Simulation summary

cubic La6Mg23Sb [#225] / DFT (r2SCAN) / average energy of a set of vacancies: 1.37 eV